First-principles data

## La2MgCu [P4/mmm]
r²SCAN results
CIELAB lightness L*: 81
a*: 4
CIE 1976 b* coordinate: -1
chroma in the CIE L*a*b* colour space: 4

## Sr2Pd3GaSn4 [P-4m2]
r²SCAN results
CIELAB lightness L*: 81
a*: -1
CIE 1976 b* coordinate: 13
chroma in the CIE L*a*b* colour space: 13

## SrLaMg2 [P4/mmm]
r²SCAN results
CIELAB lightness L*: 80
a*: -3
CIE 1976 b* coordinate: 9
chroma in the CIE L*a*b* colour space: 9

## SrMg2Ag3 [P6/mmm]
r²SCAN results
CIELAB lightness L*: 93
a*: -3
CIE 1976 b* coordinate: 15
chroma in the CIE L*a*b* colour space: 15

## NbAuZnAl [Pmmm]
r²SCAN results
CIELAB lightness L*: 71
a*: -1
CIE 1976 b* coordinate: 0.00
chroma in the CIE L*a*b* colour space: 1

## LaZnAsN [P63mc]
r²SCAN results
CIELAB lightness L*: 52
a*: 18
CIE 1976 b* coordinate: 14
chroma in the CIE L*a*b* colour space: 23

## Y2InSn [Amm2]
r²SCAN results
CIELAB lightness L*: 71
a*: 0.00
CIE 1976 b* coordinate: 2
chroma in the CIE L*a*b* colour space: 2

## BaCuSe2 [P4/nmm]
r²SCAN+rVV10 results
CIELAB lightness L*: 44
a*: 13
chroma in the CIE L*a*b* colour space: 14

## MnRhPtGa [Pmmm]
r²SCAN results
CIELAB lightness L*: 76
a*: 3
CIE 1976 b* coordinate: 3
chroma in the CIE L*a*b* colour space: 4

## Ac3GeSe2 [Immm]
r²SCAN+rVV10 results
CIELAB lightness L*: 57
a*: 1
CIE 1976 b* coordinate: -1
chroma in the CIE L*a*b* colour space: 1

## TiCu2Zn [P4/mmm]
r²SCAN results
CIELAB lightness L*: 72
a*: 3
CIE 1976 b* coordinate: -4
chroma in the CIE L*a*b* colour space: 5

## CaCuIn3 [I4mm]
r²SCAN results
CIELAB lightness L*: 82
a*: 4
CIE 1976 b* coordinate: -5
chroma in the CIE L*a*b* colour space: 7

## MgPd3B [Cm]
r²SCAN results
CIELAB lightness L*: 75
a*: 3
CIE 1976 b* coordinate: 0.00
chroma in the CIE L*a*b* colour space: 3

## Cu9Au2Zn [P4/mmm]
r²SCAN results
CIELAB lightness L*: 86
a*: 3
CIE 1976 b* coordinate: 11
chroma in the CIE L*a*b* colour space: 12

## PdGa3 [Cmcm]
r²SCAN results
CIELAB lightness L*: 85
a*: 1
CIE 1976 b* coordinate: -4
chroma in the CIE L*a*b* colour space: 4

## Sc2Pd5Pt [Pbam]
r²SCAN results
CIELAB lightness L*: 82
a*: -2
CIE 1976 b* coordinate: -7
chroma in the CIE L*a*b* colour space: 8